- Ni2Al5 [R-3m]: LDA unit cell volume (hexagonal axes, 21 atoms) 285.5 Å³
- Ti3Ru2Ag2 [I4/mmm]: r²SCAN unit cell volume 220.4 Å³, number of formula units Z 2
- Hf3Cr3C4 [P3m1]: r²SCAN volume of the conventional unit cell (10 atoms) 129.1 Å³
- MnCo2Ga3 [P4/mmm, #123]: SevenNet-l3i5 (machine-learned potential) cell volume (6 atoms) 74.78 Å³
- InScCl6 [C2, #5]: PET-OMat-S+D3(BJ) (machine-learned potential) unit-cell volume 422.7 Å³, number of formula units Z 2
- Ga2AlP3 [Imm2, #44]: LDA unit cell volume 237.8 Å³, number of atoms in the cell 12
- K3ReO4 [I-42m, #121]: r²SCAN+rVV10 unit cell volume 287.0 Å³, number of atoms in the cell 16
- Ga2SiTe [I-42d, #122]: r²SCAN cell volume V 412.8 Å³, number of formula units Z 4
- Rh2Zn2Si [P4/mbm]: r²SCAN unit cell volume (10 atoms) 145.3 Å³, volume per atom 14.53 Å³
- Ga3AsBi2 [P3m1]: revPBE unit-cell volume 190.0 Å³, number of formula units Z 1, volume per atom 31.67 Å³
- K2RuCl6 [C2/m, #12]: r²SCAN conventional cell volume 938.5 Å³, number of atoms in the cell 36
- Be6CdHgTe8 [F-43m, #216]: LDA conventional cell volume (64 atoms) 1545 Å³
- ScSeH [P-6m2, #187]: PET-OMat-S (machine-learned potential) conventional cell volume (3 atoms) 42.03 Å³, volume per atom 14.01 Å³
- CaY2O4 [Fd-3m, #227]: r²SCAN cell volume 884.8 Å³, number of formula units Z 8
- Sr2ScMoO6 [I4/m]: r²SCAN volume of the conventional unit cell 257.0 Å³, number of formula units Z 2, volume per atom 12.85 Å³
- Ba4FeNbO8 [P21/c]: r²SCAN+U volume of the unit cell 944.7 Å³, number of atoms in the cell 56, volume per atom 16.87 Å³
- Ba2Ga4Te5Se3 [Pm, #6]: r²SCAN volume of the unit cell (14 atoms) 470.5 Å³, volume per atom 33.61 Å³
- RhCu5 [C2/m]: PET-OMat-S (machine-learned potential) unit-cell volume (Z = 2) 147.5 Å³
- Al2AsBi [R3m, #160]: PET-MAD-S 1.6 (machine-learned potential) conventional cell volume (hexagonal axes) 328.9 Å³, number of atoms in the cell 12
- MgCN2 [R-3m, #166]: PBEsol unit cell volume (hexagonal axes, Z = 3) 130.3 Å³, volume per atom 10.86 Å³
- BeZrTe [I4/mmm, #139]: r²SCAN+rVV10 cell volume V (Z = 4) 239.8 Å³
- CGeSi3 [C2/m, #12]: PBEsol cell volume V 324.3 Å³, number of formula units Z 4
- In5N4P [R3m, #160]: r²SCAN+SOC cell volume V (hexagonal axes) 519.9 Å³, number of formula units Z 3, volume per atom 17.33 Å³
- CsFeCrCl6 [C2, #5]: r²SCAN+U+rVV10 conventional cell volume 529.9 Å³, number of atoms in the cell 18